First-principles data

r2SCAN gives the (100) facet of S4 Sc3 [C2/m, #12] (terminated by half a layer of Sc over 2 S) a mean of the two principal surface stresses (tension positive) of -0.4 N/m.